Simulation summary

Sr$_{6}$Sc$_{2}$Al$_{4}$O$_{15}$ in C2, monoclinic by r²SCAN -> energy above hull 0.0 meV/atom, cohesive energy 6.17 eV/atom, density 4.37 g/cm³